Computed values

compound  symmetry  method  result
MnFeRuNi$_{5}$  Pmm2  PET-OMat-S (machine-learned potential)  cell volume 92.08 Å³; number of atoms in the cell 8; volume per atom 11.51 Å³
LiHP$_{2}$O$_{6}$  R32  MACE-MPA-0 (machine-learned potential)  volume of the unit cell (hexagonal axes) 210.4 Å³; number of formula units Z 3
CsNbN$_{2}$  Fd-3m  r2SCAN+rVV10  cell volume 697.6 Å³; number of formula units Z 8; volume per atom 21.80 Å³
Cd$_{2}$Hg$_{3}$SeTe$_{4}$  C2  GGA-PBEsol  unit-cell volume 664.2 Å³; number of formula units Z 2
ferruccite (NaBF4)  Cmcm  GGA-PBEsol  volume of the unit cell 291.8 Å³; number of atoms in the cell 24; volume per atom 12.16 Å³
Ca$_{2}$HfZrSb$_{4}$  P2/m  GGA-PBEsol  cell volume 215.8 Å³; number of formula units Z 1; volume per atom 26.97 Å³
Ga$_{2}$SiSe  Pna2$_{1}$  HSE  conventional cell volume (Z = 4) 374.2 Å³
tialite (Al$_{2}$TiO$_{5}$)  -  HSE  volume of the unit cell 323.2 Å³; number of atoms in the cell 32